Calculated properties

## cubic perovskite BaNbO3 (space group Pm-3m)
BEEF-vdW results
cell volume V: 70.65 Å³
number of formula units Z: 1

## rhombohedral RbMg2Zn2Bi3 (space group R-3m)
DFT (r2SCAN) results
volume of the conventional unit cell (hexagonal axes, 24 atoms): 747.1 Å³

## ScAsS (space group P4/nmm)
DFT (r2SCAN) results
unit cell volume: 109.1 Å³
number of atoms in the cell: 6

## ramsdellite TiO2 (space group Pnma)
MACE-MPA-0 (machine-learned potential) results
cell volume V: 142.9 Å³
number of atoms in the cell: 12
volume per atom: 11.90 Å³